Computed values

DFT-r2SCAN predicts that Sc4In2O [I4/mmm] has a resistivity–mean free path product along the worst axis of 125 ×10⁻¹⁶ Ω m².
DFT-r2SCAN predicts that Hf2GeAs [R-3m] has a resistivity–mean free path product along the worst axis of 13.8 ×10⁻¹⁶ Ω m².